Q: What does LDA give for PdAs<sub>2</sub> in C2/c?
A: The volume of the conventional unit cell (12 atoms) is 225.3 Å³.